Computed values

When Ag₂Mg₃P₂S [P4/mmm] is calculated with AM05, the volume of the conventional unit cell is 143.6 Å³ and the number of formula units Z is 1.
When Tl₃Gd₇C₂ [Cmmm] is calculated with r2SCAN, the cell volume V is 598.1 Å³ and the number of atoms in the cell is 24.
We ran r2SCAN+D3(BJ) on Ba₄SbBr₅ [C2/m] and found that its volume of the unit cell is 797.4 Å³ and its number of atoms in the cell is 20.
We ran HSE06 on TlK₂Cl₃ [Immm] and found that its cell volume (12 atoms) is 394.0 Å³.
We ran MACE-MPA-0 (machine-learned potential) on PtZrSi₂ [Pmn2₁] and found that its unit-cell volume (Z = 2) is 125.7 Å³ and its volume per atom is 15.72 Å³.
When FeTaS4 [P-6m2] is calculated with rev-vdW-DF2, the conventional cell volume (6 atoms) is 106.3 Å³.
When ZrGe₂Si₃N₈ [Pm] is calculated with MACE-MPA-0 (machine-learned potential), the volume of the unit cell (Z = 1) is 171.7 Å³ and the volume per atom is 12.26 Å³.
We ran r2SCAN on Pb₄CdZn₃As₆Sb₂ [P1] and found that its volume of the conventional unit cell is 464.5 Å³ and its number of formula units Z is 1.
When fcc Ca [Fm-3m] is calculated with PBEsol, the volume of the unit cell is 162.3 Å³, the number of atoms in the cell is 4 and the volume per atom is 40.56 Å³.
We ran SevenNet-0 (machine-learned potential) on CoFe₂MnB₂ [Cm] and found that its unit-cell volume is 106.7 Å³, its number of atoms in the cell is 12 and its volume per atom is 8.888 Å³.
We ran r2SCAN on cubic Ag2O [Pn-3m] and found that its volume of the unit cell (6 atoms) is 108.0 Å³.
When Cd₃HgTeSe₃ [R3m] is calculated with MACE-MPA-0 (machine-learned potential), the unit cell volume (hexagonal axes) is 768.6 Å³ and the number of formula units Z is 3.
We ran r2SCAN on Ag3Ga [Pm-3m] and found that its unit cell volume (Z = 1) is 67.69 Å³.
When Ga₂IrRuSr [I4̄m2] is calculated with PET-OMat-S (machine-learned potential), the unit-cell volume is 197.0 Å³ and the number of formula units Z is 2.
We ran r2SCAN on Sc₂LiSi₂ [P4/mbm] and found that its unit-cell volume (Z = 2) is 180.8 Å³.
We ran PBE on AlB2-type lutetium diboride and found that its unit cell volume (3 atoms) is 33.40 Å³ and its volume per atom is 11.13 Å³.
When Mo₂S₃Se [Pm] is calculated with SevenNet-l3i5+D3(BJ) (machine-learned potential), the volume of the unit cell is 215.5 Å³, the number of atoms in the cell is 12 and the volume per atom is 17.96 Å³.
When K₄Sn₄As₂BiSb [I4mm] is calculated with HSE06, the conventional cell volume (Z = 2) is 860.8 Å³.
We ran HSE06 on BaZnO2 [P3121] and found that its unit-cell volume (12 atoms) is 202.6 Å³ and its volume per atom is 16.89 Å³.
We ran r2SCAN+U on AuMnCs₂Cl₆ [I4/mmm] and found that its unit cell volume (Z = 2) is 582.8 Å³.
When indium monophosphide [P4/nmm] is calculated with PBEsol, the cell volume (4 atoms) is 84.82 Å³.
When SiGe [P4̄m2] is calculated with r2SCAN, the volume of the unit cell is 170.7 Å³ and the number of atoms in the cell is 8.
We ran PBEsol on Y3C2I [P-3m1] and found that its cell volume is 121.1 Å³ and its number of atoms in the cell is 6.
We ran WC on In3GaAs4 [Amm2] and found that its cell volume V (16 atoms) is 453.4 Å³.